DFT results

When tetragonal CaCrO2 [P4/mmm] is calculated with TPSS (remark: not the ground state), the unit cell volume (4 atoms) is 48.20 Å³.
We ran r2SCAN on Hf2Pd3Cu3 [R32] and found that its unit cell volume (hexagonal axes, 24 atoms) is 361.9 Å³ and its volume per atom is 15.08 Å³.
We ran PBE on beta-Sn [I41/amd] and found that its unit cell volume (4 atoms) is 112.6 Å³ and its volume per atom is 28.16 Å³.
When tetragonal FrYTe4 [P4/nbm] is calculated with r2SCAN+rVV10, the unit cell volume is 451.2 Å³, the number of atoms in the cell is 12 and the volume per atom is 37.60 Å³.
We ran r2SCAN+U on tetragonal La4Ni3O10 [I4/mmm] and found that its unit cell volume (34 atoms) is 413.1 Å³.
When Al [Fm-3m] is calculated with PET-MAD-S 1.6 (machine-learned potential), the unit cell volume is 63.72 Å³ and the number of atoms in the cell is 4.
When orthorhombic RbDy2CuSe4 [Cmcm] is calculated with r2SCAN, the unit cell volume (Z = 4) is 838.7 Å³ and the volume per atom is 26.21 Å³.
We ran r2SCAN+rVV10 on rhombohedral CrVO3 [R-3] and found that its unit cell volume (hexagonal axes, 30 atoms) is 292.2 Å³.
When hexagonal Y2ScAlO6 [P-6m2] is calculated with PBE, the unit cell volume (10 atoms) is 129.0 Å³.
When tetragonal CdZr [P4/nmm] is calculated with r2SCAN, the unit cell volume is 87.34 Å³ and the number of formula units Z is 2.
We ran PET-OMAD-S (machine-learned potential) on cubic HfZr3C4 [Pm-3m] and found that its unit cell volume is 100.8 Å³ and its number of formula units Z is 1.
We ran r2SCAN+rVV10 on monoclinic Cs2Sn3Se7 [C2/c] and found that its unit cell volume (Z = 8) is 4293 Å³ and its volume per atom is 44.72 Å³.
When orthorhombic KDy2NiO5 [Pnma] is calculated with r2SCAN+U, the unit cell volume is 473.0 Å³ and the number of atoms in the cell is 36.
When Sc3InAlN5 [Imm2] is calculated with r2SCAN, the unit cell volume is 222.6 Å³ and the number of formula units Z is 2.
We ran MACE-MPA-0 (machine-learned potential) on V3Rh5 [Amm2] and found that its unit cell volume (Z = 2) is 220.9 Å³.
We ran PBEsol on monoclinic NaLaHfZrO6 [Cm] and found that its unit cell volume (Z = 2) is 264.9 Å³.
When monoclinic Ti4CoNi3Si4 [Pm] is calculated with MACE-MPA-0 (machine-learned potential), the unit cell volume is 158.7 Å³ and the number of formula units Z is 1.
We ran rVV10 on LuAlBr5Cl [P1] and found that its unit cell volume (8 atoms) is 235.4 Å³.
When CaCo2Si2 [P4/nmm] is calculated with r2SCAN, the unit cell volume is 145.9 Å³ and the number of atoms in the cell is 10.
We ran LDA on monoclinic ScAlTe3 [P21/m] and found that its unit cell volume is 306.2 Å³, its number of atoms in the cell is 10 and its volume per atom is 30.62 Å³.
We ran r2SCAN on rhombohedral Nb3O [R-3c] and found that its unit cell volume (hexagonal axes) is 357.1 Å³, its number of formula units Z is 6 and its volume per atom is 14.88 Å³.
We ran PBEsol on orthorhombic InAsO4 [Cmcm] and found that its unit cell volume is 315.5 Å³ and its number of atoms in the cell is 24.
When triclinic C10H10O4S2 [P-1] is calculated with r2SCAN+D4, the unit cell volume (Z = 1) is 274.6 Å³.
When Mn2AuZn [P4/mmm] is calculated with PBEsol, the unit cell volume (Z = 1) is 56.91 Å³.